Rb2Ce2Te5 (Cmce) | r²SCAN+rVV10 | E above hull 106 meV atom⁻¹ | E_coh 3.92 eV atom⁻¹ | theoretical density 5.57 g/cm^3 | energy of formation including the spin-orbit interaction -1.391 eV atom⁻¹
strontium calcium copper arsenide (SrCaCu₂As₂) (P3̄m1), uniaxial [0001] strain of +0.75% | r²SCAN | strain-induced change in total energy 0.284 meV atom⁻¹ | longitudinal stress in uniaxial tension (+) or compression (−) 0.594 GPa